First-principles data

HfRh₄In₃ (110) (space group I4/mmm, #139), sites: 1 | RPA, on RPBE's structures | adsorption energy of O in the RPA -0.77 eV